Simulation summary

- Y-Cu-Zn compound YCu2Zn3 [P6/mmm]: r2SCAN NN Cu–Zn separation 2.54 Å, NN Y–Cu separation 2.95 Å
- HfSbS4 [C2/m]: r2SCAN+rVV10 NN Hf–S separation 2.55 Å, NN Sb–S separation 2.60 Å
- NiIrSi2 (nickel iridium silicide) [Pmm2]: r2SCAN NN Ni–Si separation 2.29 Å, NN Ir–Si separation 2.45 Å
- W3NiB3 (tungsten nickel boride) [Cmcm]: r2SCAN smallest boron–boron separation d_min 1.87 Å, NN Ni–B separation 2.08 Å, NN W–B separation 2.30 Å